- Ba2GaAl in R3m: HISS unit cell volume (hexagonal axes) 489.3 Å³, number of atoms in the cell 12, volume per atom 40.78 Å³
- La6FeBi2 in P-62m: r²SCAN+rVV10 unit cell volume (Z = 1) 288.2 Å³
- GdSc3(BO3)4 in R32: r2SCAN unit cell volume (hexagonal axes, Z = 3) 652.2 Å³, volume per atom 10.87 Å³
- V6Cr3Mo in Amm2: PBEsol unit cell volume 251.0 Å³, number of formula units Z 2
- Hg2AsBr in P3m1: PBE unit cell volume 136.4 Å³, number of formula units Z 1, volume per atom 34.09 Å³
- spinel V3O4: PBEsol unit cell volume (Z = 8) 572.1 Å³
- YTlSe2 in R-3m: WC unit cell volume (hexagonal axes, Z = 3) 338.3 Å³
- CuW6N9 in P-62m: r2SCAN unit cell volume (Z = 1) 192.2 Å³
- LaFeSiH in P4/nmm: PBEsol unit cell volume (8 atoms) 123.6 Å³
- TaVH in Cm: MACE-MPA-0 (machine-learned potential) unit cell volume 68.79 Å³, number of atoms in the cell 6
- Cd4Hg2SeS5 in P3m1: Stillinger-Weber (force field) unit cell volume 304.7 Å³, number of atoms in the cell 12
- USi in Imma: r2SCAN unit cell volume (8 atoms) 146.2 Å³
- Ti2CoIrGe2 in Pmc21: mBEEF unit cell volume (12 atoms) 169.0 Å³, volume per atom 14.08 Å³
- Y2Pd3AlSi4 in P-4m2: r2SCAN unit cell volume 171.2 Å³, number of formula units Z 1
- LiInO2 in I41/amd: PBE0 unit cell volume 174.6 Å³, number of atoms in the cell 16
- TiV4 in Fmmm: PBEsol unit cell volume 272.4 Å³, number of atoms in the cell 20